First-principles data

| crystal | space group | case | theory | isochoric heat capacity per unit volume [MJ/(m³ K)] |
|---|---|---|---|---|
| hexagonal Tl$_3$PO$_4$ | P6$_3$, #173 | at T = 300 K | r²SCAN | 1.62 |
| anhydrite (CaSO$_4$) | Cmcm, #63 | at T = 300 K | r²SCAN | 2.15 |
| orthorhombic VO(SO$_4$) | - | at T = 600 K | r2SCAN+U | 3.01 |
| triclinic CrVMoO$_7$ | P$\bar{1}$, #2 | at T = 300 K | r2SCAN+U | 2.13 |
| CsInP2O7 | P21/c | at 300 K | r²SCAN | 1.82 |